Calculated properties

According to r2SCAN, hexagonal Cu3Sn (P6_3/mmc, No. 194) has a spin polarization P of the electric current (P < 0 for minority spin) of 0.00 %, a ħω_p (minimum over directions) of 7.05 eV, a largest principal plasma frequency of 7.19 eV, a ρλ figure of merit of 10.5 10⁻¹⁶ Ω m², a resistivity–mean free path product along the most favorable axis of 9.9 10⁻¹⁶ Ω m² and a ρ × λ (worst-case axis) of 10.8 10⁻¹⁶ Ω m².

According to HSE06, orthorhombic Na3NbS2Se2 (Cmm2, No. 35) (constrained to the Ag3NbS2Se2 lattice) has a calculated electronic band gap of 3.26 eV.